Calculated properties

compound  space group  functional  589 nm absorption coefficient due to k-conserving transitions [per μm]  photovoltaic efficiency limit of a 0.5 μm film from direct optical transitions [%]
Ba2CrO6Pu  Fm-3m  r²SCAN+U shifted to the HSE06 gap  0.00  2.2
CaHgNaSb  F-43m  r²SCAN+rVV10 shifted to the HSE06 gap  92  19.2
half-Heusler ScPdBi  F-43m  r²SCAN shifted to the HSE06 gap with spin–orbit coupling  43  3.2
Ac2MgRuO6  Fm-3m  r²SCAN shifted to the HSE06 gap  82  13.2
La3Au3Bi4  I-43d  r²SCAN+rVV10 shifted to the HSE06 gap  80  21.1
Co4CuGaS8  F-43m  r²SCAN shifted to the HSE06 gap  0.00  9.9
La2Se4Zn  Fd-3m  r²SCAN+rVV10 shifted to the HSE06 gap  1.4  17.9
Ba2CdO6Po  Fm-3m  r²SCAN shifted to the HSE06 gap  6.5  16.4
zinc-blende BePo  -  r²SCAN shifted to the HSE06 gap with spin–orbit coupling  2.6  20.9